DFT results

| formula | symmetry | method | result |
|---|---|---|---|
| NaGe3 | Pm-3m | rSCAN | cell volume 76.74 Å³; number of atoms in the cell 4 |
| LiBaBi | P-6m2 | r2SCAN+rVV10 | cell volume 99.78 Å³; number of formula units Z 1 |
| orthorhombic Ce2Ni3Si5 | #72 | r2SCAN | cell volume (40 atoms) 624.8 Å³; volume per atom 15.62 Å³ |
| Rh2PdAl3 | P4/mmm | PBEsol | cell volume 80.85 Å³; number of formula units Z 1 |
| trigonal GeSSe | #156 | PET-MAD-S 1.6+D3(BJ) (machine-learned potential) | cell volume (3 atoms) 63.59 Å³ |
| monoclinic Sc2CuAgSe4 | #8 | r2SCAN | cell volume 356.5 Å³; number of formula units Z 2 |
| NbAs | P-6m2 | PBE | cell volume 35.61 Å³; number of atoms in the cell 2; volume per atom 17.80 Å³ |
| orthorhombic Pb5Ti6SnO18 | #25 | r2SCAN+rVV10 | cell volume 384.0 Å³; number of atoms in the cell 30; volume per atom 12.80 Å³ |
| rhombohedral NaYbS2 | #166 | revPBE+D3 | cell volume (hexagonal axes, Z = 3) 252.5 Å³ |
| monoclinic Ra2Mg4Se3S3 | #5 | PET-MAD-S 1.6 (machine-learned potential) | cell volume 619.4 Å³; number of formula units Z 2; volume per atom 25.81 Å³ |
| spinel Sn2GeN4 | - | r2SCAN+rVV10 | cell volume 668.6 Å³; number of atoms in the cell 56 |
| Hg2SnGeSb4 | I-4 | SCAN+rVV10 | cell volume (16 atoms) 513.5 Å³ |
| In2Al3N5 | I-4m2 | PET-OMat-S+D3(BJ) (machine-learned potential) | cell volume 246.8 Å³; number of atoms in the cell 20 |
| Pb2SnS3 | Immm | AM05 | cell volume 308.6 Å³; number of atoms in the cell 12 |
| monoclinic NbPd2 | #12 | vdW-DF3-opt2 | cell volume (Z = 2) 93.39 Å³ |
| tetragonal Rh2Ni3Al10 | #123 | PBE | cell volume 240.4 Å³; number of atoms in the cell 15; volume per atom 16.03 Å³ |